First-principles data

formula & space group & functional & result \\
\hline
CaMg14Si & Amm2 & r2SCAN & ħω_p 4.30 eV; rms band velocity at the Fermi level 6.15 ×10⁵ m/s; resistivity–mean free path product (ρλ) 17.5 ×10⁻¹⁶ Ω m²; min. plasma freq. 3.99 eV; maximum plasma frequency 4.54 eV; ρλ along the most favorable axis 16.2 ×10⁻¹⁶ Ω m² \\
Zn$_6$PdNiBa$_2$ & #225 & r2SCAN & ħω_p 2.80 eV; rms band velocity at the Fermi level 4.64 ×10⁵ m/s; resistivity–mean free path product (ρλ) 32.4 ×10⁻¹⁶ Ω m² \\
SrSnSb2 & I4/mcm & r²SCAN+rVV10 & ħω_p 1.76 eV; rms band velocity at the Fermi level 5.15 ×10⁵ m/s; resistivity–mean free path product (ρλ) 87.8 ×10⁻¹⁶ Ω m²; min. plasma freq. 1.74 eV; maximum plasma frequency 1.76 eV; ρλ along the most favorable axis 82.7 ×10⁻¹⁶ Ω m² \\
AlMnPd$_2$ & #123 & r2SCAN & ħω_p 5.80 eV; rms band velocity at the Fermi level 6.91 ×10⁵ m/s; resistivity–mean free path product (ρλ) 11.1 ×10⁻¹⁶ Ω m²; min. plasma freq. 3.94 eV; maximum plasma frequency 6.53 eV; ρλ along the most favorable axis 9.24 ×10⁻¹⁶ Ω m² \\